First-principles data

| formula | space group | functional | ρ × λ (worst axis) [×10⁻¹⁶ Ω m²] |
|---|---|---|---|
| Sc3PtGe3 | C2/m | r2SCAN meta-GGA | 30.7 |